DFT results

- Li(O2)4 (space group R-3m, #166), (21-31) slab, terminated by 2 O, with 2 O beneath: r2SCAN+rVV10 work function 4.87 eV
- Cr2Mn3H5 (space group I4/mmm), (110) surface: r²SCAN work function 4.21 eV
- ordered W0.75Mo0.25 (space group Pm-3n, #223), (321) slab: r2SCAN+rVV10 work function 4.41 eV
- V8Al (space group I4/mmm, #139), (110) slab, 18.9 Å thick film: OFR2 work function 4.73 eV